Formula, Symmetry, System, Method, Remark, Result
CsP15, P-1, -, HSE, -, calculated energy band gap 2.0 eV
Mn4NaN4 (100), No. 87, -, r²SCAN, -, surface energy 1.2 J/m2
tri-alpha-PbO2-type zinc tantalate, -, -, r²SCAN, -, energy above the convex hull 0.0 meV per atom; cohesive energy per atom 6.62 eV/atom; crystal density 8.53 g/cc; formation energy with SOC -2.790 eV/atom
NbCoIrZn, F-43m, -, r²SCAN, -, modulus of rigidity (G) 76.1 GPa; E 205 GPa; Poisson ratio (ν) 0.34; crystal density 12 g/cc; bulk modulus B 217 GPa; universal anisotropy 1.6
bismuth metasilicate, No. 15, p-type conduction, HSE06+SOC, -, S at carrier concentration 1e+18 cm⁻³ and T = 300 K 747 μV/K; S at carrier concentration 1e+19 cm⁻³ and T = 300 K 549 μV/K; S at carrier concentration 1e+20 cm⁻³ and T = 300 K 350 μV/K
AlGa2Pd4Y, No. 166, -, r²SCAN, -, reflectance at 450 nm 40 %; reflectance at 550 nm 61 %; reflectance at 633 nm 76 %; reflectance at 650 nm 78 %
CuHoCaSe3, No. 63, -, r²SCAN, -, electron band mass 0.67 m₀
SrCl2(111) (Fm-3m)/Ga2O3(0001) (R-3c) stack, -, -, r2SCAN+rVV10 with HSE06 band edges, -, barrier height for holes going from SrCl2 to Ga2O3 1.19 eV; barrier height for electrons going from Ga2O3 to SrCl2 3.20 eV
2H-tungsten(IV) sulfide, No. 194, substitutional Cl on the S site (ClS), r2SCAN+rVV10 with HSE06 band edges, -, FWHM at 300 K of the luminescence from hole capture by a centre of charge 0 0.32 eV
melilite-type MnEu2Si2O7, -, -, r2SCAN+U, -, bulk modulus B 91 GPa
tricalcium tungstate, No. 14, "substitutional Cl on the O site (ClO), crystallographic site 4e, x/a = 0.26, y/b = 0.73, z/c = 0.43", r2SCAN with HSE06 band edges, further charges may be stable, no-phonon line energy for hole trapping by the defect in charge state 0 3.85 eV; Franck–Condon relaxation energy on hole trapping by the 0 charge state 0.95 eV; avg. phonon energy (h⁺ capture at q = 0) 82 meV; Huang–Rhys factor (lower bound) for hole capture in the 0 charge state 11.7; classical NMP hole-capture barrier (initial charge state 0) 2.20 eV; emission peak energy for radiative hole capture in charge state 0 2.90 eV
V2O5(001) (P2_1/m)/MoTe2(0001) (P6_3/mmc) stack, -, -, r2SCAN+rVV10 with HSE06 band edges, -, barrier height for holes going from V2O5 to MoTe2 -2.23 eV; barrier height for electrons going from MoTe2 to V2O5 -0.608 eV
CaCoGa2Al4, P4/mmm, -, r²SCAN, -, bulk modulus B 87 GPa
PtSnS4, P2/m, -, r2SCAN+rVV10, -, average phonon frequency of the Pt atoms 152 1/cm; average phonon frequency of the Sn atoms 146 1/cm; average phonon frequency of the S atoms 279 1/cm
ZnCaP, No. 12, -, r²SCAN, -, Ca RMS displacement per axis at 298 K 0.098 Å; Zn RMS displacement per axis at 298 K 0.098 Å; P RMS displacement per axis at 298 K 0.090 Å
Sr2Rh2Al3, C2/m, -, r²SCAN, -, real part ε_1 of the complex permittivity for 633 nm light -1.9; imaginary relative permittivity (2nk) at 633 nm 9.9
ordered Mg0.5Cd0.5Zn2Rh4Sn, No. 139, -, GGA-PBEsol, -, elastic stiffness c33 249.1 GPa; elastic stiffness c44 99.71 GPa; Voigt-Reuss-Hill Poisson ratio ν_VRH 0.313; longitudinal wave speed c_L in a polycrystal 5.216 km s⁻¹; transverse sound velocity v_t of the polycrystalline aggregate 2.723 km s⁻¹; elastic-constant Debye temperature T_D 372.4 K
Li2FeOsO6, R3, -, r2SCAN+U, -, saturation magnetic polarisation J_s 0.48 T; spin polarization at the Fermi level -100 %
MnFe7P8O32, No. 6, -, r2SCAN+U, -, modulus of rigidity (G) 51.9 GPa; E 121 GPa; Poisson ratio (ν) 0.16; crystal density 3.64 g/cc; bulk modulus B 59.5 GPa; universal anisotropy 0.35
Zn2Zr2Sc, No. 63, -, r²SCAN, -, modulus of rigidity (G) 41.0 GPa; E 108 GPa; Poisson ratio (ν) 0.31; crystal density 6.12 g/cc; bulk modulus B 94.6 GPa; universal anisotropy 0.99
C28H24CoN6O8, P-1, -, HSE, -, calculated energy band gap 3.5 eV
monoclinic aluminum orthoniobate, -, -, r²SCAN, -, α_e 3.17; E_b (electron polaron) 302 meV; e⁻ polaron eff. mass 4.8 m₀; dimensionless Fröhlich hole–phonon coupling constant 5.37; averaged LO-phonon energy E_LO 91 meV
C14H18Cl2N2Pd, No. 2, -, r2SCAN+rVV10, -, magnitude of the Cl quadrupole coupling constant 36.3 MHz; Cl NQR frequency ν_NQR (highest line) 18.2 MHz
Cu2SiSSe2, No. 36, "substitutional In on the Si site (InSi), 1-in-6 replacement", optB86b-vdW, doubtful: it includes the strain energy of another functional's geometry, substitutional energy 0.0 eV